MgTiN2 (Pmmn); a calculation of effective masses (r²SCAN on HSE06's structure, without spin-orbit coupling) (remark: or more); heaviest principal electron mass: 50 m_0
GeNaP (P63mc); PBE, averaged at 300 K; mean hole effective mass m_h*: 0.47 m_0
TaNb5N6 (Cm), +3% biaxial strain in the (001) plane, other dimensions held; DFT-LDA; N(E) within ~0.4 eV of E_F: 0.227 states/eV per atom
MgOs2Si2 (I4/mmm); DFT (PBE); enthalpy of formation: -0.3 eV atom⁻¹
Cl3Hg2KO3S (Cmc21); r²SCAN+rVV10; mass density: 4.93 g/cm^3; energy above the convex hull of competing phases: 55 meV atom⁻¹; cohesive energy: 3.07 eV atom⁻¹
AlB2-type zirconium diboride (P6/mmm), (10-10) in-plane biaxial strain of -1%; DFT (r2SCAN); electrical resistivity at 300 K: 5 μΩ-cm [expt.: unstrained ZrB2 (P6/mmm): resistivity 9.2 μΩ cm (298 K)]
Cr2O6Y (P-31m); DFT (r2SCAN); volume per atom: 11 A^3/atom
BIrPt (P-3m1); DFT (r2SCAN); mass density: 18.00 g/cm^3; energy above the convex hull of competing phases: 74 meV atom⁻¹; cohesive energy: 6.51 eV atom⁻¹; density of states at the Fermi level: 0.35 per eV per atom
Al2AsSb (P-4m2), uniaxial strain ∥ [001]: -2.4%; DFT (PBEsol); calculated VBM–CBM gap: 0.6 eV
Al2GaN3 (Immm), in the Sc2GaN3 lattice; DFT (r2SCAN); lowest zone-center optical phonon frequency (negative if imaginary): -207.5 cm-1
C5Ta3Zr2 (I4/mmm); DFT (PBEsol); calculated VBM–CBM gap: 0.0 eV
Cl6Mo2Se6W3 (P31m); r²SCAN+rVV10; mass density: 6.33 g/cm^3; cohesive energy: 4.48 eV atom⁻¹
Li2MgSe4Si (I-4); r²SCAN with spin-orbit coupling; VB-edge spin splitting Δ_v from r2SCAN: 3 meV; r2SCAN Rashba coefficient α_R at the valence band maximum: 0.11 eV Å; r2SCAN share of the spin texture along one axis near the VBM: 76 %; CBM spin splitting (r2SCAN): 1 meV; r²SCAN conduction-band-edge Rashba constant: 0.06 eV Å
KNaTe (P63/mmc); r²SCAN+rVV10; mass density: 3.24 g/cm^3; energy above the convex hull of competing phases: 42 meV atom⁻¹; cohesive energy: 2.68 eV atom⁻¹
ZnGa2O4 (Pbam); hybrid DFT (HSE06); calculated direct band gap: 3.44 eV
FrLiN6 (I-42d); r²SCAN+rVV10; mass density: 3.44 g/cm^3; energy above the convex hull of competing phases: 53 meV atom⁻¹